First-principles data

## (111) ScSn surface (space group Cmcm, no. 63)
r2SCAN results
WF: 4.24 eV

## Heusler Ru2TaGa (space group Fm-3m), (331) surface
r2SCAN+rVV10 results
WF: 4.55 eV

## (01-13) MgN4Ta3 surface (space group P-3m1, no. 164)
r2SCAN results
WF: 3.36 eV

## (10-10) As3CV4 surface (space group P6_3/mmc, no. 194)
r2SCAN results
WF: 4.68 eV

## (111) HfNTi4 surface (space group C2/c, no. 15)
r2SCAN results
WF: 3.76 eV

## Ni7Ge4 (space group Imm2), (103) surface, ending in Ge over Ni7Ge3
r2SCAN results
WF: 4.91 eV

## (110) B4Y surface (space group P4/mbm, no. 127), terminated by Y2B2 over B
r2SCAN results
WF: 2.87 eV
experiment: B4Y (phase not stated): work function 3.45 eV (1890 K, effective work function, approximate, thermionic emission)

## (0001) GePdTi surface (space group P-62m, no. 189), terminated by Ti3Ge over Pd3Ge2
r2SCAN results
WF: 4.11 eV

## (001) SiTa5 surface (space group Cmmm, no. 65), terminated by a half-occupied layer of Ta2Si over 3 Ta
r2SCAN results
WF: 3.79 eV

## (100) L21 AlCu2Hf surface, terminated by 2 Cu over HfAl
r2SCAN results
WF: 4.56 eV

## (010) Al24Er4Pt9 surface (space group P-1, no. 2), terminated by PtAl over Al, Al, PtAl, 2 Al, Al, PtAl, Er, Al and PtAl2
r2SCAN results
WF: 4.57 eV

## (11-20) Ga2Y surface (space group P6/mmm, no. 191)
r2SCAN results
WF: 4.28 eV